DFT results

Compound, Space group, Case, Functional, Remark, Result, experimental value
chalcopyrite cadmium silicon arsenide, -, "zirconium atom occupying a cadmium lattice site, 1 in 8", DSH, -, calculated widest gap near the Fermi level 0.612 eV; calculated gap between filled and empty levels 0.474 eV; net spin moment of the cell 2 μB; largest spin moment on one atom 0.912 μB, undoped CdSiAs2 (I-42d): band gap = 1.52 eV
Zn3GeTe2F6, C2, "bismuth atom occupying a tellurium lattice site, 12.5% Bi", hybrid DFT (HSE06), doubtful, calculated widest gap near the Fermi level 0.872 eV, -